Crystal, Symmetry, Theory, Distance to the convex hull [meV atom⁻¹], Cohesive energy per atom [eV atom⁻¹], Density of states at the Fermi energy [per eV per atom], Sommerfeld constant without mass enhancement [mJ/(mol K²)], Density [g/cm3], DFT+SOC formation energy [eV atom⁻¹]
tetragonal FePdPtAg, P4mm, r²SCAN, 33, 4.51, 0.46, 4.32, 12.78, -0.165